r2SCAN meta-GGA run on Y4ZrZn5 (P4/mmm) finished: unit cell volume (Z = 1) = 217.2 Å³
DFT (PBE) run on SnAl2 (Immm) finished: unit cell volume = 124.8 Å³, number of formula units Z = 2